Calculated properties

Er7C2NI12 [P-1, no. 2] | r2SCAN+rVV10 | energy separation between the two highest valence bands: 0.00 eV
Ag2CdSiTe4 [I-42m], Ag on Cd's site | HSE06 | acceptor ionization energy (0/1-): 0.04 eV | Ec − ε(0/1-): 1.07 eV
Sr2Y2O4IBr [P4mm, no. 99], 2/2 superlattice | PBEsol | volume: 21.2 A^3/atom
LaCo2Zn [Pmma] | r2SCAN | resistivity–mean free path product along the worst axis: 23.8 ×10⁻¹⁶ Ω m² | transport spin polarisation: 51 %
KNaPdCl6 [P312] | HSE06 | computed band gap: 2.79 eV
K3LiNp2O6 [C2/m, no. 12] | r2SCAN | size of the spin moment per neptunium atom with spin-orbit interaction included: 2.47 Bohr magnetons
KNaNdTaO5 [P4/nmm], N on O's site, site 2c at 0.25 0.25 0.97 | HSE06 (remark: 4f levels left out) | acceptor ionization energy (0/1-): 1.88 eV | Ec − ε(0/1-): 3.09 eV
VFe3B4 [P-4m2], dilute Cu solute | r2SCAN | solution energy of Cu relative to its pure element: 1.21 eV | solution enthalpy ΔH_sol of Cu at the solid solubility limit: 1.21 eV | change in supercell volume due to one Cu atom: 0.6 Å³ | ΔH_sol(saturation) − ΔH_sol(elemental reference): 0.00 eV
Ag2In2SeS3 [C2, no. 5] | r2SCAN+rVV10 | EFG tensor eigenvalue Vzz for Ag: 4.01 ×10²¹ V/m² | electric field gradient asymmetry η at the silver nucleus: 0.53 | EFG tensor eigenvalue Vzz for In: 0.73 ×10²¹ V/m² | electric field gradient asymmetry η at the indium nucleus: 0.29 | In quadrupolar coupling constant CQ (absolute value): 13.6 MHz | max. NQR freq. (In): 2.26 MHz
SrMgAu2Si [I-4m2, no. 119] | r2SCAN | interband part of Im ε(ω) at a photon energy of 0.5 eV: 27 | interband part of Im ε(ω) at a photon energy of 0.75 eV: 25 | interband part of Im ε(ω) at a photon energy of 1 eV: 27 | interband part of Im ε(ω) at a photon energy of 1.25 eV: 21 | interband part of Im ε(ω) at a photon energy of 1.5 eV: 21 | interband part of Im ε(ω) at a photon energy of 2 eV: 22
CoPt5Cu4 [P4/mmm, no. 123] | EAM (force field) | volume: 12.8 A^3/atom
S [P3121] | r2SCAN+rVV10 | ab-plane hole mass: 0.95 m₀ | c-axis hole mass mh,c: 0.83 m₀
Ce2NpN2Se2 [C2/m, no. 12] | r2SCAN | ħω_p: 0.51 eV | Fermi velocity vF (rms): 1.63 ×10⁵ m/s | ρλ: 441 ×10⁻¹⁶ Ω m² | lowest Drude plasma frequency: 0.31 eV | highest plasma frequency ωp in any direction: 0.70 eV | ρλ along the most favorable axis: 318 ×10⁻¹⁶ Ω m²
double perovskite K2LiAlH6 | QSGW+BSE | exciton binding energy (lowest direct state): 0.648 eV | BSE refractive index at 589 nm: 1.816
BaAuIn [P-6m2, no. 187] | r2SCAN | interband part of Im ε(ω) at a photon energy of 0.5 eV: 31 | interband part of Im ε(ω) at a photon energy of 0.75 eV: 32 | interband part of Im ε(ω) at a photon energy of 1 eV: 31 | interband part of Im ε(ω) at a photon energy of 1.25 eV: 23 | interband part of Im ε(ω) at a photon energy of 1.5 eV: 16 | interband part of Im ε(ω) at a photon energy of 2 eV: 10
La2(CN2)NCl [Cmmm, no. 65], evaluated at temperature T = 600 K | r2SCAN | frequency ω at which the normalized cumulative κL of 100 nm grains reaches 50%: 73 cm⁻¹ | frequency ω at which the normalized cumulative κL of 100 nm grains reaches 90%: 297 cm⁻¹
AgBi2O4 [P4/ncc, no. 130] | r2SCAN | computed band gap: 0.62 eV
In0.889Al0.111As [F-43m], random alloy | r2SCAN+rVV10 | average indium–arsenic nearest-neighbour (NN) separation: 2.63 Å | average aluminum–arsenic nearest-neighbour (NN) separation: 2.48 Å
Cr2S3Se [P3m1] | r2SCAN+rVV10 | formation energy per atom: -0.63 eV atom⁻¹
KGaNpO5 [C2/c, no. 15] | r2SCAN | E_above_hull: 81 meV per atom | cohesive energy per atom: 5.34 eV atom⁻¹ | volumetric mass density: 5.69 g/cm³ | formation energy E_f calculated with spin–orbit coupling (SOC): -2.598 eV atom⁻¹
Fm-3m Al(100) on P4/nmm BaHfN2(001) | r2SCAN+rVV10 | shortest interatomic distance across the interface: 1.82 Å | dipole potential step across the interface: 2.32 eV
LiBa4Y2Cu5O14 [Fmm2, no. 42] | r2SCAN | n(Ba 5p) per atom summed over filled states: 5.9 | normalized first moment of the occupied Ba 5p projected density of states about EF: -10.75 eV | n(Y 4d) per atom summed over filled states: 1.2 | normalized first moment of the occupied Y 4d projected density of states about EF: -3.36 eV | n(Cu 3d) per atom summed over filled states: 9.1 | normalized first moment of the occupied Cu 3d projected density of states about EF: -3.00 eV
Er3Pt2Ga9 [Immm, no. 71] | r2SCAN | interband part of Im ε(ω) at a photon energy of 0.5 eV: 34 | interband part of Im ε(ω) at a photon energy of 0.75 eV: 28 | interband part of Im ε(ω) at a photon energy of 1 eV: 32 | interband part of Im ε(ω) at a photon energy of 1.25 eV: 32 | interband part of Im ε(ω) at a photon energy of 1.5 eV: 28 | interband part of Im ε(ω) at a photon energy of 2 eV: 25
MgHg3Te4 [P-43m], holes | r2SCAN + spin-orbit coupling (remark: The undoped crystal's own electrons and holes change the coefficient by 10 μV/K or more up to 10¹⁸ per cm³ at 300 K, up to 10¹⁹ at 600 K and up to 10¹⁹ at 900 K, and the second set's often at heavier doping and lower temperature too. Those values, of which some even have their sign reversed, hang on the gap, and on giving electrons and holes the same relaxation time. r2SCAN usually makes a gap too narrow. HSE06 gives these bands a gap of 0.48 eV) | S at carrier concentration 1e+18 cm⁻³ and T = 600 K: -66 μV/K | S at carrier concentration 1e+19 cm⁻³ and T = 600 K: 284 μV/K | S at carrier concentration 1e+20 cm⁻³ and T = 600 K: 177 μV/K | S at carrier concentration 1e+21 cm⁻³ and T = 600 K: 63 μV/K